Computed values

## Bi6IrRu (C2/m)
r²SCAN+rVV10 results
mean Bader charge on ruthenium atoms: -0.45 e
mean Bader charge on iridium atoms: -0.82 e
mean Bader charge on bismuth atoms: 0.21 e